At the DFT (r2SCAN) level, HfIr2Pt (P4/mmm) shows an elastic modulus c11 of 467 GPa, an elastic modulus c12 of 182 GPa, an elastic modulus c13 of 209 GPa, an elastic modulus c33 of 444 GPa, an elastic modulus c44 of 210 GPa and an elastic modulus c66 of 201 GPa.